DFT results

La3 Rh6 Sb5 [Pmmn] by DFT (r2SCAN) -> total spin moment 0.00 μB per formula unit
Cl3 Ga1 [R3̄] by r²SCAN+rVV10 -> total spin moment 0.00 μB/formula unit